First-principles data

At the r²SCAN level, MoNi₁₄Ga intermetallic [P4/mmm] shows a DOS at the Fermi level of 1.05 per eV per atom.
At the r2SCAN+rVV10 level, BaSrRhCu intermetallic [R3m] shows a DOS at the Fermi level of 0.41 per eV per atom.
At the r²SCAN level, LaRhAu intermetallic [P2₁/c] shows a DOS at the Fermi level of 0.40 per eV per atom.
According to r²SCAN, HfZr₃As₂P₂ [P3m1] has a DOS at the Fermi level of 0.26 per eV per atom.